lonsdaleite (C) (P63/mmc) by PET-OMAD-S (machine-learned potential) -> volume of the unit cell (4 atoms) 22.56 Å³
Ba2 Cr1 Mo1 O6 (I4/mmm) by r²SCAN+U -> volume of the unit cell (20 atoms) 258.2 Å³
rock-salt TaC (Fm-3m) by DFT-PBEsol -> volume of the conventional unit cell 87.47 Å³, number of formula units Z 4
La7O7(O2)4 (Cm) by DFT-r2SCAN -> conventional cell volume 692.6 Å³, number of formula units Z 2
F1 N4 Sc5 (I4/m) by DFT-r2SCAN -> unit cell volume (20 atoms) 231.0 Å³
Cs3PdSn3Bi (P21/m) by DFT-PBE -> cell volume 712.0 Å³, number of formula units Z 2
Al1 La1 Si1 (P$\bar{6}$m2) by DFT-r2SCAN -> cell volume V 69.39 Å³, number of formula units Z 1
inverse spinel CuFe2O4 (Imma) by revPBE+D3 (remark: D3 may have made this false) -> conventional cell volume (Z = 4) 293.4 Å³